Calculated properties

With HSE06 with spin–orbit coupling, we obtain for an InAs/ZnTe heterostructure, strained to InAs (110) (remark: this method failed a lab check: barrier for electrons) a conduction band offset (ZnTe relative to InAs) of 1.566 eV. With r2SCAN with HSE06 band edges, we obtain for interstitial H in Cs2LiAl3F12 (R-3m) (in the growth that favours it most) a midgap formation energy of 1.23 eV.